formula	space group	theory	room-temperature resistivity [μΩ cm]
WMoRh2	I4/mmm	r2SCAN	7
Ti2MoAlC2	P3m1	r2SCAN	45
Rh2 Sb1	Pnma	r2SCAN	69
Ag1 Al4	R-3m	r2SCAN	5